Calculated properties

With PBEsol, we obtain for CuPt-ordered GaInSb2 a unit cell volume (hexagonal axes) of 379.2 Å³, a number of atoms in the cell of 12 and a volume per atom of 31.60 Å³.
Calculations on tetragonal AgAu3Ni2 (No. 123) with HSE06 (remark: doubtful: the cell isn't fully relaxed) yield a unit cell volume (6 atoms) of 93.70 Å³ and a volume per atom of 15.62 Å³.
With PET-MAD-S 1.6 (machine-learned potential), we obtain for orthorhombic HgTeTl (No. 62) (remark: doubtful: it relaxed to a cell whose proportions differ from the given one's by over 8%) a conventional cell volume (12 atoms) of 374.7 Å³.
With r²SCAN, we obtain for BaFeAs2 (Imm2) a unit cell volume of 392.5 Å³ and a number of formula units Z of 4.
Calculations on Cu2In2STeSe2 (C2) with HISS+SOC yield a volume of the unit cell of 399.1 Å³ and a number of formula units Z of 2.
Calculations on rhombohedral MgPb4S5 (No. 166) with PET-MAD-S 1.6 (machine-learned potential) yield a conventional cell volume (hexagonal axes) of 746.6 Å³ and a number of atoms in the cell of 30.
Calculations on TiNbN2 (P4/mmm) with r²SCAN yield a volume of the conventional unit cell (4 atoms) of 40.64 Å³.
Calculations on tetragonal CoCrFe4 (No. 123) with r²SCAN yield a cell volume of 69.96 Å³ and a number of atoms in the cell of 6.
Calculations on monoclinic Ca2O8Ru3 (No. 12) with HSEsol (remark: doubtful: the cell isn't fully relaxed) yield a volume of the unit cell of 309.6 Å³ and a number of formula units Z of 2.
With MACE-MPA-0 (machine-learned potential), we obtain for TaVSi (Imma) a volume of the unit cell (12 atoms) of 174.9 Å³ and a volume per atom of 14.58 Å³.
Calculations on monoclinic Ca2MnO8Ti2 (No. 12) with SevenNet-l3i5+D3(BJ) (machine-learned potential) yield a unit cell volume (Z = 2) of 314.6 Å³.
Calculations on rhombohedral AcP2Th (No. 166) with r²SCAN yield a unit cell volume (hexagonal axes) of 335.6 Å³ and a number of formula units Z of 3.
With r²SCAN, we obtain for tetragonal CaInSn2 (No. 123) a cell volume of 105.3 Å³ and a number of formula units Z of 1.
Calculations on Hg2ReO5 (P-1) with r2SCAN+rVV10 yield a unit cell volume (Z = 4) of 554.6 Å³.
With r2SCAN+rVV10, we obtain for rutile germanium dioxide (No. 136) a unit cell volume of 55.50 Å³ and a number of atoms in the cell of 6.
Calculations on orthorhombic Be3Cd2S3Se2 (No. 44) with HSEsol yield a unit cell volume (20 atoms) of 378.2 Å³ and a volume per atom of 18.91 Å³.
With r²SCAN, we obtain for orthorhombic Al3N4Y (No. 36) a volume of the unit cell (Z = 20) of 1838 Å³.
Calculations on monoclinic Ge4HfMnNiZn2 (No. 8) with r²SCAN yield a cell volume of 2537 Å³, a number of atoms in the cell of 144 and a volume per atom of 17.62 Å³.
Calculations on orthorhombic AsB2In2Sb3 (No. 25) with r²SCAN yield a cell volume V of 196.4 Å³ and a number of formula units Z of 1.
Calculations on orthorhombic AlB3N4 (No. 44) with GFN1-xTB (tight binding) (remark: doubtful: it relaxed to a cell whose proportions differ from the given one's by over 8%) yield a unit cell volume of 184.8 Å³, a number of formula units Z of 2 and a volume per atom of 11.55 Å³.
Calculations on Rb2TeBr6 (I4/m) with PBEsol yield a unit cell volume (18 atoms) of 617.5 Å³.
With r2SCAN+rVV10, we obtain for Li4Ca3V2N6 (C2/m) a volume of the conventional unit cell (Z = 2) of 349.5 Å³.
With PET-OMAD-S (machine-learned potential), we obtain for trigonal MoN2W (No. 156) a cell volume of 158.9 Å³, a number of formula units Z of 4 and a volume per atom of 9.929 Å³.
Calculations on Sc2AlC2 (I4/mmm) with AM05 yield a unit cell volume of 134.4 Å³ and a number of atoms in the cell of 10.